DFT results

formula; space group; method; remark; result
rock-salt niobium carbide; -; SCAN; -; "cell volume (8 atoms) 91.10 Å³; volume per atom 11.39 Å³"
Al4TeSe2S; P3m1; MACE-MPA-0+D3(BJ) (machine-learned potential); -; conventional cell volume (8 atoms) 201.7 Å³
Ag5PdSn2; Pmm2; r²SCAN; -; "unit cell volume 146.2 Å³; number of formula units Z 1; volume per atom 18.27 Å³"
barium azide; C2/m; r²SCAN; -; cell volume (Z = 2) 244.6 Å³
Be2O(NO3)2; Pa-3; HSE; -; "unit cell volume 440.4 Å³; number of atoms in the cell 44"
RuAl2; I4/mmm; r²SCAN; -; volume of the conventional unit cell (6 atoms) 82.22 Å³
YTeBr; P4/nmm; MS2; -; volume of the conventional unit cell (6 atoms) 164.5 Å³
titanium nitride; -; GGA-PBE; -; "volume of the unit cell 76.87 Å³; number of atoms in the cell 8"
MgTe3; P-421m; GGA-PBEsol; doubtful; "volume of the unit cell 262.2 Å³; number of atoms in the cell 8; volume per atom 32.77 Å³"
Al3NAs2; I-4m2; GGA-PBE; -; cell volume V (Z = 2) 218.1 Å³
alpha-PbO2-type germanium dioxide; -; r²SCAN; -; conventional cell volume (12 atoms) 109.5 Å³
ordered PbS0.5Se0.25Te0.25; P4mm; AM05; -; cell volume V (8 atoms) 235.7 Å³